Simulation summary

Within r2SCAN+rVV10, SrCu2SiTe4 (I-42m) is found to have a shear modulus of 8 GPa and a Young's modulus of 21 GPa.
Cs2KPb2Cl8 (P-1) was studied in DFT (PBEsol), where its energy of formation equals -1.5 eV per atom.
Within r2SCAN+rVV10, Ge3Sc2Se3Te3 (R3m) is found to have an energy of formation of -0.7 eV per atom.
Rb4P2S6 (P21/c) was studied in r2SCAN+rVV10, where its electron density of states mass equals 3.1 m_e, its effective density of conduction states at 300 K equals 1.4e+20 per cm³, its distance to the next conduction band equals 0.08 eV, its hole mass equals 7.2 m_e, its hole density of states mass equals 7.0 m_e and its effective density of valence states at 300 K equals 4.7e+20 per cm³.
NbSn2S3Se3 (R3) (at 4 GPa) was studied in PBEsol+DMFT, where its largest lasting moment of a d shell in the paramagnet equals 0.133 μB, its largest instantaneous moment of a d shell equals 1.675 μB and its mass enhancement of the quasiparticles equals 1.073.
AgInW2O8 (silver indium tungstate) (P2/c) (at 300 K) was studied in r2SCAN meta-GGA, where its median free path (heat carriers) equals 9.9 nm, its median speed (heat carriers) equals 1.8 km/s and its median lifetime (heat carriers) equals 5.5 ps.
Within PET-MAD-S 1.6+D3(BJ) (machine-learned potential), CaZnP (C2/m) (+3% uniaxial strain along [010]) (remark: without LO-TO splitting) is found to have a top optical phonon of 283 cm⁻¹.
Within r2SCAN with spin–orbit coupling, SrCu2GeSe4 (Ama2) (remark: The undoped crystal's own electrons and holes change the coefficient by 10 μV/K or more up to 10¹⁹ per cm³ at 900 K, and the second set's often at heavier doping and lower temperature too. Those values hang on the gap, and on giving electrons and holes the same relaxation time. r2SCAN usually makes a gap too narrow. HSE06 gives these bands a gap of 1.70 eV) is found to have a undoped conductivity over relaxation time (600 K) of 0.0011 ×10¹⁸ per Ω m s and a undoped conductivity over relaxation time (900 K) of 0.038 ×10¹⁸ per Ω m s.
Within mBEEF, Zn2SeTe (I-42d) is found to have an energy of formation of -0.6 eV per atom.
Within r2SCAN meta-GGA, ScZnAsO (P4/nmm) is found to have a calculated band gap of 0.7 eV.
Within r2SCAN with HSE06 band edges, a potassium-on-barium substitution in orthorhombic barium metasilicate (in the growth that favours it most) (remark: further charges may be stable) is found to have a formation energy with Fermi level at valence band top (charge +1) of 2.11 eV, a formation energy with Fermi level at valence band top (charge 0) of 1.46 eV and a formation energy with Fermi level at valence band top (charge -1) of 2.91 eV.
Within r2SCAN meta-GGA, W on amorphous HfO2 (remark: a learned potential made the glass) is found to have a work function of the parted electrode of 4.310 eV and a unrelaxed work of separation of 3.078 J/m².
Within HSE06 hybrid DFT, the (110) surface of Ta5Ru3 (P4/mmm) (11.2 Å film) is found to have a density of states within about 0.2 eV of the Fermi level of 0.522 states/eV per atom.
Rh6BSb2 (C2/m) was studied in r2SCAN meta-GGA, where its energy of formation equals -0.4 eV per atom.
Within r2SCAN meta-GGA, Cd2CrAl3O8 (R-3m) (on the lattice of Zn2CrAl3O8) is found to have a net moment of 0.2 μB per atom.
A neutral tungsten monovacancy (site 2 of 2) in NbW2SnS8 (P3m1) (36-atom cell, from the pure elements) was studied in rVV10, where its defect formation energy equals 4.3 eV.
Tl2(IO3)3 (P-1) was studied in r2SCAN meta-GGA, where its bulk over shear modulus equals 1.93, its longitudinal sound speed equals 2.84 km/s, its transverse sound speed equals 1.57 km/s, its mean sound speed equals 1.75 km/s, its Debye temperature equals 201 K and its minimum lattice thermal conductivity equals 0.49 W/(m K).
SrMgSn (P4/nmm) was studied in r2SCAN meta-GGA, where its nearest neighbours (Mg–Sn) equals 2.99 Å and its nearest neighbours (Sr–Sn) equals 3.48 Å.
Within r2SCAN meta-GGA, VRuB3 (Cmcm) (remark: metallic, and in good metals electrons carry most of the heat) is found to have a bulk over shear modulus of 1.76, a longitudinal sound speed of 8.68 km/s, a transverse sound speed of 4.93 km/s, a mean sound speed of 5.49 km/s, a Debye temperature of 797 K and a minimum lattice thermal conductivity of 2.5 W/(m K).
Within r2SCAN meta-GGA, BaCoZnGa2 (P4/mmm) is found to have a mean interband ε2 from 800 to 2500 nm of 12.
Within r2SCAN meta-GGA, KMnVF6 (P312) is found to have an energy of formation of -3.1 eV per atom.
Within r2SCAN+rVV10 with HSE06 band edges, RbTmO2(10-11) [R-3m] covered by YSe(100) [Fm-3m], lattice match 2 (remark: this method failed a lab check: a barrier's change between two metals on one substrate; 4f levels left out) is found to have an electron barrier of 0.585 eV and a hole barrier of 4.53 eV.
HfNbIr2 (P4/mmm) was studied in r2SCAN meta-GGA, where its calculated band gap with spin-orbit coupling equals 0.00 eV.
A silicon-on-arsenic substitution in LaAs2 (lanthanum diarsenide) (P21/c) (site 4e at 0.28 0.62 0.45) was studied in r2SCAN+rVV10 with HSE06 band edges, where its unpaired electrons (charge 0) equals 1 and its unpaired electrons (charge -1) equals 0.00.